Task: estimate the PET-MAD-S 1.6 (machine-learned potential) result for MgLaZn2In (space group I-4m2).
Answer: shear modulus (VRH average) 27.47 GPa, Hill-averaged Young's modulus 71.97 GPa, c11 87.95 GPa, c12 51.85 GPa, c13 50.61 GPa and c33 86.06 GPa

Task: estimate the r2SCAN+rVV10 result for orthorhombic HgKSe2Tl (space group Pccm).
Answer: m_e* 0.78 mₑ

Q: What does HSE06 with r2SCAN's spin-orbit shift give for a Sb2Te2Se/CdI2 heterobilayer?
A: The theoretical bandgap of the bottom layer is 3.12 eV and the theoretical bandgap of the top layer is 0.762 eV.

Q: What does r2SCAN+D3(BJ) give for a neutral O vacancy (next to 3 Mg and 1 Pd) in Mg2PdO4 (space group Imma) (56-atom cell, from the pure elements)?
A: The energy of formation is 3.6 eV.

Task: estimate the r²SCAN result for trigonal Cu2PdPt3 (space group P-3m1).
Answer: μ_Pd 0.34 μB

Task: estimate the r2SCAN+rVV10 with HSE06 band edges result for a Cd interstitial in orthorhombic ordered Mg0.5Cd0.5Te (space group Pmn2_1) (remark: further charges may be stable).
Answer: zero-phonon energy for hole capture at a centre of charge 0 1.34 eV, Franck–Condon relaxation energy on hole trapping by the 0 charge state 0.32 eV, average phonon energy for hole capture in charge state 0 21 meV, lower-bound estimate of the Huang–Rhys parameter S for hole trapping in charge state 0 14.9, classical hole capture barrier (q = 0) 0.84 eV and PL peak position for radiative hole capture by the 0 charge state 1.03 eV

Task: estimate the r²SCAN result for orthorhombic Ba4CoFeN4 (space group Pnma).
Answer: formation energy per atom -0.6 eV atom⁻¹

Task: estimate the r²SCAN result for hexagonal C2GeSTi4 (space group P-6m2) (remark: metallic, and in good metals electrons carry most of the heat).
Answer: electronic thermal conductivity κ_e at 300 K estimated using the Wiedemann-Franz law 21 W m-1 K-1, K/G 1.38, speed of longitudinal sound waves 8.14 km s⁻¹, shear sound velocity 4.94 km s⁻¹, Debye velocity 5.46 km s⁻¹, Debye temperature θ_D 693 K and κ_L,min 1.8 W m-1 K-1

Task: estimate the r2SCAN+rVV10 result for rhombohedral Br8GeRb6 (space group R-3).
Answer: energy above the convex hull 33 meV per atom, E_coh 3.08 eV atom⁻¹ and D_calc 3.69 g/cm^3

Q: What does r2SCAN+SOC give for tetragonal BCFeY (space group P4/nmm)?
A: The orbital magnetic moment of yttrium with spins along c is -0.001 μB, the orbital magnetic moment of carbon with spins along c is -0.002 μB and the m_orb(C) for M ∥ a is 0.003 μB.

Task: estimate the r2SCAN+rVV10 result for Imma Zn2SnO4(010) [spinel (110)] on F-43m CdSe(110).
Answer: ideal work of separation 1.21 J m⁻², shortest nearest-neighbor distance across the interface 2.24 Å and dipole potential step across the interface -0.25 eV

Task: estimate the r²SCAN result for tetragonal Ca2Zn (space group I4/mmm).
Answer: N(E_F) 0.82 per eV per atom